Sr2MgAlN3 in P21 was studied in r2SCAN, where its total magnetic moment equals 0.00 μB/formula unit.

Within r2SCAN, TlCu2O2 in Imma is found to have a total magnetic moment of 0.00 μB/formula unit.

BaZr2Ti4O13 in C2/m was studied in r²SCANh, where its total magnetic moment equals 0.00 μB/formula unit.

La3CoIn in P1 was studied in r2SCAN, where its total magnetic moment equals 0.00 μB/formula unit.